* AlScCO (P63mc), holes: r²SCAN+SOC Seebeck coefficient at 600 K (doping 1e+18 per cm³) 669 μV/K, Seebeck coefficient at 600 K (doping 1e+19 per cm³) 471 μV/K, Seebeck coefficient at 600 K (doping 1e+20 per cm³) 277 μV/K, Seebeck coefficient at 600 K (doping 1e+21 per cm³) 110 μV/K
* Mg2Bi3Sb3O14 (R-3m), holes: HSE06+SOC Seebeck coefficient at 600 K (doping 1e+18 per cm³) 777 μV/K, Seebeck coefficient at 600 K (doping 1e+19 per cm³) 579 μV/K, Seebeck coefficient at 600 K (doping 1e+20 per cm³) 380 μV/K, Seebeck coefficient at 600 K (doping 1e+21 per cm³) 180 μV/K
* PtBaS2 (Cmcm), holes: r²SCAN+SOC (remark: The undoped crystal's own electrons and holes change the coefficient by 10 μV/K or more up to 10¹⁹ per cm³ at 300 K, up to 10²⁰ at 600 K and up to 10²⁰ at 900 K, and the second set's often at heavier doping and lower temperature too. Those values, of which some even have their sign reversed, hang on the gap, and on giving electrons and holes the same relaxation time. r2SCAN usually makes a gap too narrow. HSE06 gives these bands a gap of 0.92 eV) Seebeck coefficient at 600 K (doping 1e+18 per cm³) -15 μV/K, Seebeck coefficient at 600 K (doping 1e+19 per cm³) 48 μV/K, Seebeck coefficient at 600 K (doping 1e+20 per cm³) 255 μV/K, Seebeck coefficient at 600 K (doping 1e+21 per cm³) 105 μV/K
* CsLi2(NH2)3 (Cmcm), electrons: r²SCAN+SOC Seebeck coefficient at 600 K (doping 1e+18 per cm³) -490 μV/K, Seebeck coefficient at 600 K (doping 1e+19 per cm³) -294 μV/K, Seebeck coefficient at 600 K (doping 1e+20 per cm³) -122 μV/K